crystal; symmetry; functional; remark; result
VAl; Cm; BEEF-vdW; -; unit cell volume (Z = 6) 172.2 Å³
Au2Ag7Sn3; Amm2; PET-OMAD-S (machine-learned potential); -; "unit cell volume 450.4 Å³; number of atoms in the cell 24"
zinc blende SnGe; -; DFT (r2SCAN); -; unit cell volume (8 atoms) 230.0 Å³
silicon hexaboride; R-3m; DFT (r2SCAN); -; unit cell volume (hexagonal axes, Z = 6) 428.0 Å³
moganite (silica); -; DFT-PBE; -; "unit cell volume (Z = 12) 493.4 Å³; volume per atom 13.71 Å³"
Cu3AgNb4O12; P1; DFT (r2SCAN); -; unit cell volume (20 atoms) 226.9 Å³
Ba2BiCdO6; Fm-3m; r2SCAN+rVV10; -; "unit cell volume (40 atoms) 608.8 Å³; volume per atom 15.22 Å³"
Cu2SeO6; P-1; r2SCAN+rVV10; -; "unit cell volume 449.3 Å³; number of formula units Z 4; volume per atom 12.48 Å³"
Ta3Hg; Pm-3n; DFT (r2SCAN); -; "unit cell volume 147.0 Å³; number of formula units Z 2"
MgHg2Cd3S3Te3; P31m; SevenNet-l3i5 (machine-learned potential); -; "unit cell volume 370.0 Å³; number of formula units Z 1; volume per atom 30.83 Å³"
MAX-phase niobium gallium carbide; -; PET-OMAD-S (machine-learned potential); -; "unit cell volume 113.5 Å³; number of formula units Z 2"
V2Mo3Al; C2/m; DFT (r2SCAN); -; "unit cell volume 353.0 Å³; number of atoms in the cell 24; volume per atom 14.71 Å³"
SmAuO2; R-3m; MACE-MPA-0 (machine-learned potential); -; "unit cell volume (hexagonal axes) 215.5 Å³; number of atoms in the cell 12"
AuBiTe; C2/c; HSE12; -; unit cell volume (Z = 8) 709.2 Å³
ZrTiWSi6; P2; AM05; -; "unit cell volume 128.3 Å³; number of atoms in the cell 9; volume per atom 14.25 Å³"
Rb2TeBr3Cl3; Cm; DFT-PBEsol; -; "unit cell volume (18 atoms) 580.7 Å³; volume per atom 32.26 Å³"
Pt2AuZn3; P4/mmm; DFT-PBEsol; -; unit cell volume (6 atoms) 86.66 Å³
Ga4Se3STe2; Cm; DFT-PBEsol; -; "unit cell volume 547.3 Å³; number of formula units Z 2"
BeSiB2P4; I-4; DFT-PBE; -; unit cell volume (16 atoms) 225.9 Å³
Cs2VBr5Cl; Fmm2; r2SCAN+U+rVV10; -; "unit cell volume (36 atoms) 1162 Å³; volume per atom 32.28 Å³"
Ti2Te3; Cm; DFT-PBEsol; -; "unit cell volume 2860 Å³; number of formula units Z 24"
LiZnAl4Sb5; I-4; DFT (r2SCAN); -; unit cell volume (Z = 2) 594.4 Å³
YIrCoO6; P312; DFT-PBEsol; not the ground state; "unit cell volume 103.7 Å³; number of atoms in the cell 9"
Co5CuP; P4/mmm; DFT (r2SCAN); -; "unit cell volume 79.35 Å³; number of formula units Z 1"